DFT results

B12AsP (space group R3m, rhombohedral); PBEsol+D3(BJ); unit cell volume (hexagonal axes) 368.1 Å³; number of formula units Z 3
ZrVAg (space group P4/nmm, tetragonal); DFT-r2SCAN; cell volume V (Z = 2) 106.9 Å³
Al2GaP2As (space group Imm2); DFT-PBE; cell volume 260.8 Å³; number of formula units Z 2
CsRbSnI6 (space group F-43m, cubic); DFT-PBEsol; cell volume V 1525 Å³; number of formula units Z 4
LaIr2Ga2 (space group P4/nmm, tetragonal); PET-OMat-S (machine-learned potential); cell volume 193.2 Å³; number of atoms in the cell 10; volume per atom 19.32 Å³
NbRuRhCo (space group Pmmm, orthorhombic); DFT-PBEsol; unit cell volume (Z = 1) 53.53 Å³
Sc2Zr6N7 (space group Fm-3m); DFT-r2SCAN; volume of the unit cell (60 atoms) 762.0 Å³
Cd2BiNTe6 (space group P31m, trigonal); MACE-MPA-0 (machine-learned potential); cell volume V 295.3 Å³; number of atoms in the cell 10